DFT-r2SCAN gives CoAuAl2 (P4/mmm) a d ln M/d ln V of 1.13 and a bulk modulus under hydrostatic loading of 160 GPa. r2SCAN+rVV10 gives NaCl-type LaBi(100)/vacancy-ordered double perovskite Cs2ZrCl6(100) (remark: this method failed a lab check: work of separation) a work of separation of 0.174 J/m^2. r2SCAN+rVV10 predicts that Rb8CmO6 (P-1) has a net magnetic moment of 6 μB per formula unit and a magnetic polarization J of 0.21 T. r2SCAN+D3 gives wurtzite CdS (P63mc) a theoretical direct band gap of 1.67 eV. When CdS (P63mc) is measured, the band gap is 2.42 eV (wurtzite, at Γ). r2SCAN with HSE06 band edges predicts that Pb on the Na site (Pb_{Na}) in NaPbB5O9 (P21/c) (under the most favorable growth conditions for the defect) (remark: further charges may be stable) has a ΔEf(q = +1) with the Fermi energy at the VBM of -2.59 eV, a ΔEf(q = 0) with the Fermi energy at the VBM of 1.95 eV and a ΔEf(q = -1) with the Fermi energy at the VBM of 7.02 eV. r2SCAN+rVV10 predicts that K2SrThTe4 (P2/m) has a magnitude of the Th quadrupole coupling constant of 1058 MHz and a highest ν_NQR(Th) of 301 MHz. DFT-r2SCAN predicts that Sc3MgS (Pm-3m) has a dip position in the reflection spectrum of 400 nm and a reflectance R(λ_dip) of 30 %. DFT-r2SCAN predicts that ZrCu5 (F-43m) has a N_4d(EF) of Zr in states/(eV·Zr atom) of 1.16 and a N_3d(EF) of Cu in states/(eV·Cu atom) of 0.15.